compound & space group & case & functional & remark & result \\
\hline
zinc-blende GaAs & - & Zn-for-Ga substitution (Zn$_{\mathrm{Ga}}$), Δμ at the growth limit of lowest defect ΔH$_{f}$ & r2SCAN with HSE06 band edges & - & formation energy with Fermi level at valence band top (charge 0) 0.50 eV; formation energy with Fermi level at valence band top (charge -1) 0.53 eV \\
α-BeCl2 & Ibam & S on Cl's site, in the growth that favours it most & r2SCAN+rVV10 with HSE06 band edges & - & formation energy with Fermi level at valence band top (charge +1) 0.12 eV; formation energy with Fermi level at valence band top (charge 0) 1.49 eV; formation energy with Fermi level at valence band top (charge -1) 5.05 eV \\
BaZn$_{2}$(PO$_{4}$)$_{2}$ & P2$_{1}$/c & Zn antisite on the Ba site (Zn$_{\mathrm{Ba}}$), Δμ at the growth limit of lowest defect ΔH$_{f}$ & r2SCAN with HSE06 band edges & - & formation energy with Fermi level at valence band top (charge 0) 1.39 eV; formation energy with Fermi level at valence band top (charge -1) 6.29 eV; formation energy with Fermi level at valence band top (charge -2) 10.88 eV \\
InGa3O6 & Cm & Sn on In's site, in the growth that favours it most & r2SCAN with HSE06 band edges & The perfect crystal gains by a distortion that a defect or a carrier set off in another calculation, so it is probably unstable at 0 K, and these numbers are for the undistorted form & formation energy with Fermi level at valence band top (charge +1) -3.25 eV; formation energy with Fermi level at valence band top (charge 0) 0.08 eV \\
monoclinic BiScO$_{3}$ & - & Sn-for-Bi substitution (Sn$_{\mathrm{Bi}}$), Δμ at the growth limit of lowest defect ΔH$_{f}$ & r2SCAN with HSE06 band edges & - & formation energy with Fermi level at valence band top (charge 0) 2.05 eV; formation energy with Fermi level at valence band top (charge -1) 4.05 eV \\
AgMgVO4 & Pnma & Ni on Mg's site, in equilibrium with the phases into which the crystal would decompose & r2SCAN with HSE06 band edges & - & formation energy with Fermi level at valence band top (charge -1) 3.33 eV; formation energy with Fermi level at valence band top (charge -2) 7.22 eV \\
KLaS$_{2}$ & R-3m & P-for-S substitution (P$_{\mathrm{S}}$), Δμ at the growth limit of lowest defect ΔH$_{f}$ & r2SCAN+rVV10 with HSE06 band edges & - & formation energy with Fermi level at valence band top (charge +3) -1.32 eV; formation energy with Fermi level at valence band top (charge +2) -0.36 eV; formation energy with Fermi level at valence band top (charge 0) 1.30 eV; formation energy with Fermi level at valence band top (charge -1) 3.05 eV \\
chalcopyrite BeGeP$_{2}$ & - & Ge antisite on the P site (Ge$_{\mathrm{P}}$), Δμ at the growth limit of lowest defect ΔH$_{f}$ & r2SCAN with HSE06 band edges & - & formation energy with Fermi level at valence band top (charge +1) 1.21 eV; formation energy with Fermi level at valence band top (charge 0) 1.28 eV; formation energy with Fermi level at valence band top (charge -1) 1.94 eV \\
cubic Dy$_{2}$O$_{3}$ & - & S-for-O substitution (S$_{\mathrm{O}}$), Δμ at the growth limit of lowest defect ΔH$_{f}$ & r2SCAN with HSE06 band edges & further charges may be stable & formation energy with Fermi level at valence band top (charge +4) -2.89 eV; formation energy with Fermi level at valence band top (charge +3) -1.32 eV; formation energy with Fermi level at valence band top (charge +2) -1.05 eV; formation energy with Fermi level at valence band top (charge 0) 2.25 eV; formation energy with Fermi level at valence band top (charge -1) 7.40 eV \\
thortveitite (Sc$_{2}$Si$_{2}$O$_{7}$) & - & Co-for-Sc substitution (Co$_{\mathrm{Sc}}$), Δμ at the growth limit of lowest defect ΔH$_{f}$ & r2SCAN with HSE06 band edges & - & formation energy with Fermi level at valence band top (charge 0) 1.36 eV; formation energy with Fermi level at valence band top (charge -1) 3.99 eV \\
Zn$_{2}$GeSiP$_{4}$ & I-4 & Tb-for-Zn substitution (Tb$_{\mathrm{Zn}}$), 2c site (0, 0.5, 0.25), most favorable growth conditions for this defect & r2SCAN with HSE06 band edges & - & formation energy with Fermi level at valence band top (charge +1) 1.43 eV; formation energy with Fermi level at valence band top (charge 0) 3.13 eV; formation energy with Fermi level at valence band top (charge -1) 5.32 eV; formation energy with Fermi level at valence band top (charge -2) 7.73 eV \\
LaMg$_{3}$Bi$_{3}$ & R-3 & vacant Mg site (Va$_{\mathrm{Mg}}$), Δμ at the growth limit of lowest defect ΔH$_{f}$ & r2SCAN+rVV10 with HSE06 band edges & - & formation energy with Fermi level at valence band top (charge 0) 1.91 eV; formation energy with Fermi level at valence band top (charge -1) 1.93 eV; formation energy with Fermi level at valence band top (charge -2) 1.97 eV \\
ordered Hg$_{0.75}$Cd$_{0.25}$S & Pmn2$_{1}$ & In-for-Cd substitution (In$_{\mathrm{Cd}}$), Δμ at the growth limit of lowest defect ΔH$_{f}$ & r2SCAN+rVV10 with HSE06 band edges & - & formation energy with Fermi level at valence band top (charge +1) -0.95 eV; formation energy with Fermi level at valence band top (charge 0) -0.07 eV \\
pyrochlore-type La$_{2}$Zr$_{2}$O$_{7}$ & - & vacant O site (Va$_{\mathrm{O}}$), at (0.42, 0.12, 0.12), Wyckoff 48f, defect E$_{form}$ minimized over allowed chemical potentials & r2SCAN with HSE06 band edges & further charges may be stable & formation energy with Fermi level at valence band top (charge +2) -7.23 eV; formation energy with Fermi level at valence band top (charge +1) -3.54 eV; formation energy with Fermi level at valence band top (charge 0) 0.74 eV; formation energy with Fermi level at valence band top (charge -1) 5.27 eV \\
Ca2SnO4 & Pbam & Ni on Sn's site, in the growth that favours it most & r2SCAN with HSE06 band edges & further charges may be stable & formation energy with Fermi level at valence band top (charge +2) 0.20 eV; formation energy with Fermi level at valence band top (charge +1) 0.44 eV; formation energy with Fermi level at valence band top (charge 0) 1.17 eV; formation energy with Fermi level at valence band top (charge -1) 3.43 eV; formation energy with Fermi level at valence band top (charge -2) 6.61 eV \\
antiperovskite Sr$_{3}$BiN & - & Bi antisite on the N site (Bi$_{\mathrm{N}}$), Δμ at the growth limit of lowest defect ΔH$_{f}$ & r2SCAN+rVV10 with HSE06 band edges & - & formation energy with Fermi level at valence band top (charge +2) 3.88 eV; formation energy with Fermi level at valence band top (charge +1) 3.87 eV; formation energy with Fermi level at valence band top (charge 0) 4.03 eV \\